Formula	Space group	Method	Unit cell volume (8 atoms) [Å³]
Y4Au3Si	No. 25	DFT-r2SCAN	189.3